First-principles data

When Hf₂MnTl₂S₆ (space group #12) is calculated with DFT (r2SCAN), the energy separation to the next valence band of the same spin is 0.00 eV.
When a self-trapped electron in CdCu₂GeTe₂S₂ (space group #5) is calculated with DFT (r2SCAN) (remark: no self-trapped carrier was found), the polaron self-trapping energy is 0.00 eV.